When Im-3m Mo(110) on P2/c YTaO4(010) is calculated with r2SCAN+rVV10 (remark: this method failed a lab check: work of separation), the work of separation is 1.37 J/m².